InV2O5 (space group Pmmn) was studied in PBE+U (remark: another spin order may be lower), where its total spin moment per formula unit equals 3.00 μB.

Within r2SCAN+rVV10, Bi2AsSe (space group R-3m) is found to have a total spin moment per formula unit of 0.00 μB.

Within r2SCAN, Cu8Ni4Y (space group I4/mmm) is found to have a total spin moment per formula unit of 0.00 μB.

TiKF4 (space group Immm) was studied in r2SCAN+U, where its total spin moment per formula unit equals 0.00 μB.

Ni2YLaTe5 (space group P21/m) was studied in r2SCAN+rVV10, where its total spin moment per formula unit equals 0.00 μB.

Sb3AsO6 (space group R-3m) was studied in r2SCAN+rVV10, where its total spin moment per formula unit equals 0.00 μB.

MnNiSi (space group Pnma) was studied in r2SCAN, where its total spin moment per formula unit equals 3.05 μB.

Within PBE, MnMoSi2 (space group P21) (remark: another spin order may be lower) is found to have a total spin moment per formula unit of 1.67 μB.

Within r2SCAN+D4, HSBr (space group P21) is found to have a total spin moment per formula unit of 0.00 μB.

Si2N3H (space group Cmc21) was studied in PBE, where its total spin moment per formula unit equals 0.00 μB.

TiAuAg2 (space group I4/mmm) was studied in rSCAN (remark: doubtful: it relaxed to a cell whose proportions differ from the given one's by over 8%; another spin order may be lower), where its total spin moment per formula unit equals 1.26 μB.

Within r2SCAN, Fe4Ti5Sb4 (space group R3m) is found to have a total spin moment per formula unit of 0.00 μB.